## amorphous B55Si45 oxide
r²SCAN+rVV10 results
remark: a learned potential made the glass; the cells have voids
density: 2.04 g/cm³

## Y2SnGe in C2/m, 4 + 4 superlattice
DFT (r2SCAN) results
density: 6.101 g/cm³
mean distance to the nearest neighbour: 2.904 Å
lattice constant a: 11.10 Å
lattice constant b: 4.385 Å
lattice constant c: 16.51 Å
β of the conventional cell: 90.16 °

## ordered Sr2Hf0.5Ti0.5O4 in Cmmm, no. 65
DFT (r2SCAN) results
density: 5.81 g/cm³
energy above competing phases: 16 meV/atom
cohesive energy: 6.31 eV/atom

## Ti2Mo2ZnC3 in P63/mmc
DFT (r2SCAN) results
density: 6.99 g/cm³
cohesive energy: 6.18 eV/atom
states at Fermi level: 0.295 per eV per atom